compound, symmetry, functional, hole density-of-states effective mass [m_0], valence-band effective DOS at 300 K [per cm³], energy spacing of the two uppermost valence bands [eV]
Hf₂ZrSe₆, C2/m, r²SCAN+rVV10, 0.94, 2.3e+19, 0.00